{"compound": "β-ytterbium borate", "system": "evaluated at temperature T = 600 K", "method": "r²SCAN", "frequency below which heat is carried in 100 nm grains (50%) [cm-1]": 75, "frequency below which heat is carried in 100 nm grains (90%) [cm-1]": 221}
{"compound": "cesium uranate (Cs2UO4)", "space_group": "#139", "system": "evaluated at temperature T = 600 K", "method": "r²SCAN", "frequency below which heat is carried in 100 nm grains (50%) [cm-1]": 75, "frequency below which heat is carried in 100 nm grains (90%) [cm-1]": 488}
{"compound": "NdKS2", "space_group": "#166", "system": "evaluated at temperature T = 600 K", "method": "r2SCAN+rVV10", "frequency below which heat is carried in 100 nm grains (50%) [cm-1]": 73, "frequency below which heat is carried in 100 nm grains (90%) [cm-1]": 130}
{"compound": "BaGaAlTe4", "space_group": "P4/nbm", "system": "at 300 K", "method": "r2SCAN+rVV10", "frequency below which heat is carried in 100 nm grains (50%) [cm-1]": 36, "frequency below which heat is carried in 100 nm grains (90%) [cm-1]": 96}
{"compound": "sarcopside-type nickel phosphate", "system": "evaluated at temperature T = 600 K", "method": "r2SCAN+U", "frequency below which heat is carried in 100 nm grains (50%) [cm-1]": 86, "frequency below which heat is carried in 100 nm grains (90%) [cm-1]": 189}
{"compound": "Mo2LaSrO8", "space_group": "#82", "system": "evaluated at temperature T = 300 K", "method": "r2SCAN+U", "frequency below which heat is carried in 100 nm grains (50%) [cm-1]": 62, "frequency below which heat is carried in 100 nm grains (90%) [cm-1]": 201}
{"compound": "AlLiB2O5", "space_group": "#15", "system": "evaluated at temperature T = 300 K", "method": "r²SCAN", "frequency below which heat is carried in 100 nm grains (50%) [cm-1]": 63}
{"compound": "normal spinel magnesium orthotitanate", "system": "evaluated at temperature T = 600 K", "method": "r²SCAN", "frequency below which heat is carried in 100 nm grains (50%) [cm-1]": 153, "frequency below which heat is carried in 100 nm grains (90%) [cm-1]": 340}